Simulation summary

We ran r²SCAN on AuCu3-type MgPd₃ and found that its unit cell volume is 60.76 Å³, its number of atoms in the cell is 4 and its volume per atom is 15.19 Å³. We ran r²SCAN on Pt4Ge8P [Pm-3m] and found that its unit cell volume is 232.4 Å³, its number of formula units Z is 1 and its volume per atom is 17.88 Å³.